Calculated properties

Task: estimate the r2SCAN+rVV10 result for ruthenium(III) iodide (space group P6₃/mcm, #193).
Answer: unit cell volume 260.2 Å³ and number of formula units Z 2

Task: estimate the PBEsol result for Hf3As2 (space group C2/m).
Answer: unit cell volume 379.6 Å³ and number of atoms in the cell 20